Simulation summary

- monoclinic Th4GeAsTe2 (#10): r²SCAN+rVV10 PDOS(EF) of thorium 6d orbitals per eV per atom of Th 0.80, PDOS(EF) of thorium 5f orbitals per eV per atom of Th 0.44, PDOS(EF) of germanium 4s orbitals per eV per atom of Ge 0.003, PDOS(EF) of germanium 4p orbitals per eV per atom of Ge 0.081, PDOS(EF) of arsenic 4s orbitals per eV per atom of As 0.002, PDOS(EF) of arsenic 4p orbitals per eV per atom of As 0.056
- Si, (C_i–Pt_Si) defect complex: HSE (remark: Pt_Si–C_i can rearrange into a lower defect; shallow levels aren't counted) maximum stable defect charge q 1 e, lowest stable net charge -1 e
- Sc4RhGa12 (Im-3m): r²SCAN shear modulus 54.0 GPa, Young's modulus E 137 GPa, Poisson's ratio σ 0.26, density ρ 6.47 g/cm3, bulk modulus −V(∂P/∂V) 96.6 GPa, universal anisotropy factor AU 0.02
- rhombohedral Mg3Pd4Bi (#166): r²SCAN (remark: metallic, and in good metals electrons carry most of the heat) B/G 3.25, longitudinal sound velocity vL 4.09 km/s, transverse elastic wave velocity vt 1.91 km/s, Debye-averaged speed of sound 2.15 km/s, Debye temperature (ΘD) 249 K, lower limit of lattice thermal conductivity 0.67 W/(m·K)
- fergusonite-type EuTaO4: r²SCAN NV (300 K) 7.6e+19 cm⁻³, spacing between the uppermost valence band and the next one of like spin 0.03 eV, separation of the valence-band edges of the two spin channels 0.40 eV
- Ca2AgAl7 (P4mm): r²SCAN lightness in the CIE L*a*b* color space 83, redness (a*) 2, b* value -2, chroma C* 3
- rhombohedral ordered Cd0.5Zn0.5Te (01-18) (#160), top layer Te, then CdZnTe, from the bulk band edges: HSE surface electron affinity 4.0 eV
- cubic TaZn3 (#221): r²SCAN density ρ 10.66 g/cm3, ΔE vs. competing phases 14 meV/atom, cohesive energy 3.20 eV per atom, N(EF) 0.29 per eV per atom
- tetragonal Co2Pt2NiAl (#99): EAM (force field) (remark: doubtful: it relaxed to a cell whose proportions differ from the given one's by over 8%) bulk elastic modulus 151 GPa
- orthorhombic Mg3Rh4Sn4 (#71): r²SCAN plasma frequency ωp 3.57 eV, rms Fermi velocity ⟨v_F²⟩^(1/2) 4.27 ×10⁵ m/s, resistivity–mean free path product (ρλ) 18.3 ×10⁻¹⁶ Ω m², lowest Drude plasma frequency 3.21 eV, largest principal value of ωp 3.90 eV, electrical resistivity times electron mean free path (ρ·λ) for transport along the best axis 17.9 ×10⁻¹⁶ Ω m²
- GdNbO4(010) [C2/c] covered by GaP(110) [F-43m]: r²SCAN+rVV10 with HSE06 band edges (remark: 4f levels left out) barrier height for holes going from GaP to GdNbO4 3.36 eV, barrier height for electrons going from GdNbO4 to GaP 0.39 eV
- tetragonal Ba2HfZrO6 (#123): r²SCAN a-axis lattice constant 5.918 Å, c-axis lattice parameter 4.184 Å, density ρ 7.255 g/cm3, average nearest-neighbor distance 2.259 Å, shortest Zr–neighbor distance in the first coordination shell 2.092 Å, longest Zr–X distance (X = first-shell neighbor) 2.106 Å